Calculated properties

Task: estimate the rev-vdW-DF2 result for PbLuAgS3 [Cmc21].
Answer: volume of the unit cell 550.8 Å³ and number of formula units Z 4

Q: What does PBEsol give for Nb₅Ta₂ [I4/mmm]?
A: The volume of the unit cell is 245.3 Å³ and the number of atoms in the cell is 14.

Task: estimate the HSE06 result for Mg2AgInSe4 [I-42m].
Answer: volume of the unit cell (Z = 2) 436.7 Å³ and volume per atom 27.29 Å³

Task: estimate the optB86b-vdW result for Rb2GeBr2F4 [I4/mmm].
Answer: volume of the unit cell (Z = 2) 391.7 Å³ and volume per atom 21.76 Å³

Task: estimate the AFQMC result for cubic SrTiO3 [Pm-3m].
Answer: volume of the unit cell (5 atoms) 59.23 Å³

Q: What does r2SCAN give for Cu₄SiGeS₆ [P1]?
A: The volume of the unit cell is 214.1 Å³ and the number of atoms in the cell is 12.

Task: estimate the r²SCAN+rVV10 result for C15H23NO5 [P1].
Answer: volume of the unit cell (44 atoms) 360.8 Å³

Q: What does SevenNet-0 (machine-learned potential) give for TaFeLaBaO₆ [Cm]?
A: The volume of the unit cell (Z = 2) is 276.9 Å³.

Q: What does PBE give for KZnBi [P63/mmc]?
A: The volume of the unit cell (6 atoms) is 210.7 Å³ and the volume per atom is 35.11 Å³.

Q: What does r²SCAN+D3 give for Cs₃As [P6₃cm]?
A: The volume of the unit cell is 1108 Å³, the number of formula units Z is 6 and the volume per atom is 46.18 Å³.

Q: What does r2SCAN give for Ag₂RuTi₂ [I4/mmm]?
A: The volume of the unit cell is 162.3 Å³, the number of formula units Z is 2 and the volume per atom is 16.23 Å³.

Q: What does r2SCAN give for Mg4TeS3 [Cm]?
A: The volume of the unit cell is 400.7 Å³ and the number of formula units Z is 2.